## amorphous Al₁₄Mo₅₈Nb₁₂Ti₁₆
r²SCAN results
remark: a learned potential made the glass; some cells are partly ordered
Kubo-Greenwood resistivity at 300 K: 134 μΩ cm

## quartz (silica) (space group No. 154), interstitial fluorine
HSE results
remark: F_i can rearrange into a lower defect; shallow levels aren't counted
lowest stable charge: -1 e

## maricite NaNiPO4 (space group Pnma)
r2SCAN+U results
mean Bader charge (Na): 0.89 e
mean Bader charge (Ni): 1.42 e
mean Bader charge (P): 3.86 e
mean Bader charge (O): -1.54 e

## LaSiB (space group No. 187)
r²SCAN results
shear modulus: 100 GPa
Young's modulus: 234 GPa
Poisson ratio: 0.16
density: 5.65 g/cm³
hydrostatic bulk modulus: 116 GPa
universal anisotropy index: 0.23

## Ca₆Al₂NF (space group No. 225)
r²SCAN results
net magnetic moment: 0.06 μB per atom

## MnRhGe (space group No. 189)
r²SCAN results
reflectance (450 nm): 50 %
reflectance (550 nm): 47 %
reflectance (633 nm): 47 %
reflectance (650 nm): 48 %

## LaNbMnGe₂ (space group No. 119)
r²SCAN results
field gradient Vzz (La): -5.91 ×10²¹ V/m²
field gradient's asymmetry (La): 0.00
quadrupole coupling size (La): 29.4 MHz
highest NQR line (La): 6.31 MHz
field gradient Vzz (Nb): -2.51 ×10²¹ V/m²
field gradient's asymmetry (Nb): 0.00

## P63/mmc V2AlC(0001) on P-3m1 La2O3(0001)
r2SCAN+rVV10 results
shortest distance across: 2.03 Å
interface dipole: 2.91 eV

## ZnCo(PO₄)(OH) (space group No. 2)
r2SCAN+U results
nearest neighbours (H–O): 0.97 Å
nearest neighbours (P–O): 1.53 Å
nearest neighbours (Zn–O): 1.90 Å
nearest neighbours (Co–O): 2.07 Å

## CuCrHfS4 (space group Imma)
r²SCAN results
shear modulus: 42.1 GPa
Young's modulus: 110 GPa
Poisson ratio: 0.30
density: 5.38 g/cm³
hydrostatic bulk modulus: 92.0 GPa
universal anisotropy index: 0.20

## LiFe₂Si (space group No. 225)
WC results
net magnetic moment: 0.61 μB per atom

## Mg₂CoCu₃ (space group No. 166)
HSE results
volume: 14.0 Å³ per atom

## MoNiAl₂ (space group No. 123)
GGA-PBEsol results
remark: doubtful: differences from other cells or methods may come from unequal k-meshes, smearings or other settings; without LO-TO splitting
highest zone-center phonon frequency: 401 cm⁻¹

## ScGaO₃ (space group No. 33)
r2SCAN+rVV10 results
least principal strain coefficient in a field along the polar axis: -1.8 pC/N
largest coupling of a shear thickness vibration: 0.6 %
largest transverse coefficient e31,f of a clamped film: 0.41 C/m²
largest harvesting figure e31,f²/ε: 1.4 GPa

## La₁₂Co₅Zn (space group No. 71)
r²SCAN results
log moment slope with log volume: 2.03
hydrostatic bulk modulus: 40.7 GPa

## Ba₂Pt₄In₃Sb (space group No. 115)
r²SCAN results
resistivity times mean free path along worst axis: 70.4 ×10⁻¹⁶ Ω m²